Cu4ZnIn (space group F-43m, cubic) was studied in r²SCAN, where its Bader volume averaged over Cu sites equals 12.8 Å³, its Bader volume averaged over Zn sites equals 13.7 Å³ and its Bader volume averaged over In sites equals 17.2 Å³.

Within r²SCAN, Sc6Sb5Se (space group C2/m, monoclinic) is found to have a Bader volume averaged over Sc sites of 12.2 Å³, a Bader volume averaged over Sb sites of 38.0 Å³ and a Bader volume averaged over Se sites of 32.1 Å³.